Computed values

1. rhombohedral zirconium dichloride (0001)/rhombohedral magnesium titanate (0001): r2SCAN+rVV10 work of separation 0.36 J/m², shortest distance across 2.73 Å, interface dipole -0.37 eV
2. Ca(001) on Mo2C(111) (ζ-Fe2N structure): r2SCAN+rVV10 work of separation 2.23 J/m², work of adhesion (at most twice the metal's surface energy) 1.10 J/m², contact angle 0 degrees, spacing 1.55 Å
3. P-3m1 Ta2C(01-11) on Fm-3m Al(100), fit 4: r2SCAN+rVV10 work of separation 3.08 J/m², shortest distance across 2.07 Å, contact potential 0.200 eV
4. P4/mmm MnIr(101) on I41/amd NbBO4(110): r2SCAN+rVV10 (remark: this method failed a lab check: work of separation) work of separation 1.67 J/m²
5. Ir(001) on In2O3(0001) (corundum structure): r2SCAN+rVV10 (remark: this method failed a lab check: a work of adhesion's change between two substrates) work of separation 1.70 J/m², work of adhesion (at most twice the metal's surface energy) 1.70 J/m², contact angle 121 degrees
6. Fd-3m LiZn(110) on Fd-3m Mg2GeO4(110): r2SCAN+rVV10 (remark: this method failed a lab check: work of separation) work of separation 2.74 J/m²
7. hexagonal gallium nitride (11-20)/tetragonal bismuth oxyfluoride (001): r2SCAN+rVV10 work of separation 1.53 J/m², shortest distance across 1.98 Å, interface dipole 0.860 eV
8. tetragonal calcium molybdate (001)/monoclinic HZO(001) [ferroelectric hafnia (100)]: r2SCAN+rVV10 work of separation 2.19 J/m², shortest distance across 2.21 Å, interface dipole -0.81 eV
9. orthorhombic La2TiO5(001)/cubic zinc selenide (110): r2SCAN+rVV10 work of separation 1.14 J/m², shortest distance across 1.92 Å, interface dipole -1.86 eV
10. ZrSi2-type hafnium digermanide (010)/orthorhombic nickel monosilicide (001): r2SCAN+rVV10 work of separation 2.90 J/m², shortest distance across 2.43 Å, contact potential -0.770 eV
11. rhombohedral Sb2Te2Se(0001)/scheelite-type CaZnF4(112): r2SCAN+rVV10 work of separation 0.271 J/m², shortest distance across 3.07 Å, interface dipole -0.354 eV
12. cubic cesium hexachlorostannate (110)/monoclinic Lu2WO6(001): r2SCAN+rVV10 work of separation 0.52 J/m², shortest distance across 2.64 Å, interface dipole -0.98 eV
13. cubic strontium fluoride (110)/monoclinic lanthanum tantalate (100): r2SCAN+rVV10 work of separation 1.63 J/m², shortest distance across 2.43 Å, interface dipole -1.26 eV
14. α2-Ti3Al(10-10)/monoclinic tantalum pentoxide (100): r2SCAN+rVV10 (remark: this method failed a lab check: work of separation) work of separation 3.23 J/m²
15. monoclinic Mg3P2O8(011)/rhombohedral indium fluoride (01-12): r2SCAN+rVV10 work of separation 1.16 J/m², shortest distance across 1.90 Å, interface dipole 1.07 eV
16. Fm-3m Al(100) on Ia-3 Lu2O3(110): r2SCAN+rVV10 (remark: this method failed a lab check: work of separation) work of separation 1.21 J/m²
17. fcc silver(110)/cubic indium oxide (110): r2SCAN+rVV10 (remark: this method failed a lab check: work of separation) work of separation 1.32 J/m²
18. fcc silver(110)/tetragonal strontium disulfide (100), fit 3: r2SCAN+rVV10 (remark: this method failed a lab check: work of separation) work of separation 0.986 J/m²
19. Zn(0001) on Hf-ended SrHfO3(010) (orthorhombic perovskite structure): r2SCAN+rVV10 (remark: this method failed a lab check: a work of adhesion's change between two substrates) work of separation 0.81 J/m², work of adhesion (at most twice the metal's surface energy) 0.81 J/m², contact angle 66 degrees
20. rhombohedral nickel chloride (0001)/orthorhombic barium zinc oxysulfide (110): r2SCAN+rVV10 work of separation 0.34 J/m², shortest distance across 2.49 Å, interface dipole 0.10 eV
21. trigonal praseodymium oxyselenide (01-11)/tetragonal silver aluminum selenide (110): r2SCAN+rVV10 work of separation 0.770 J/m², shortest distance across 1.74 Å, interface dipole -1.02 eV
22. Fm-3m Cu(111) on P21/c HfO2(10-1): r2SCAN+rVV10 (remark: this method failed a lab check: work of separation) work of separation 1.14 J/m²
23. tetragonal PdHg(101)/hexagonal magnesium(10-11): r2SCAN+rVV10 work of separation 2.16 J/m², shortest distance across 2.53 Å, contact potential 0.996 eV
24. silver(111) on silica(100) (rutile structure): r2SCAN+rVV10 (remark: this method failed a lab check: a work of adhesion's change between two substrates) work of separation 0.37 J/m², work of adhesion (at most twice the metal's surface energy) 0.37 J/m², contact angle 134 degrees [expt.: Ag on SiO2: work of adhesion = 0.174 J/m² (1373 K, liquid metal, in He-5%H2, sessile drop)]
25. 1T'-MoTe2(001)/rhombohedral bismuth(01-12): r2SCAN+rVV10 work of separation 0.41 J/m², shortest distance across 3.51 Å, contact potential 0.54 eV
26. strontium(001) on dimolybdenum carbide (110) (ζ-Fe2N structure): r2SCAN+rVV10 work of separation 2.15 J/m², work of adhesion (at most twice the metal's surface energy) 0.84 J/m², contact angle 0 degrees, spacing 1.98 Å
27. orthorhombic SrCaSn(101)/rhombohedral RbHoSe2(10-11): r2SCAN+rVV10 work of separation 0.515 J/m², shortest distance across 3.05 Å, interface dipole 0.864 eV
28. orthorhombic AlInN2(010) [wurtzite (10-10)]/orthorhombic thallium fluoride (100): r2SCAN+rVV10 work of separation 0.57 J/m², shortest distance across 2.77 Å, interface dipole 0.73 eV
29. ilmenite-type calcium stannate (10-14)/tetragonal barium titanate (110): r2SCAN+rVV10 work of separation 1.71 J/m², shortest distance across 2.04 Å, interface dipole 0.410 eV
30. hexagonal copper(I) iodide (10-10)/cubic indium phosphide (111)B: r2SCAN+rVV10 work of separation 0.788 J/m², shortest distance across 2.21 Å, interface dipole 0.562 eV
31. monoclinic Y2MoO6(100)/monoclinic zirconium trisulfide (001): r2SCAN+rVV10 work of separation 0.36 J/m², shortest distance across 2.84 Å, interface dipole 0.19 eV
32. tetragonal ditungsten boride (001)/orthorhombic Sr3Sn2O7(100): r2SCAN+rVV10 (remark: this method failed a lab check: work of separation) work of separation 1.58 J/m²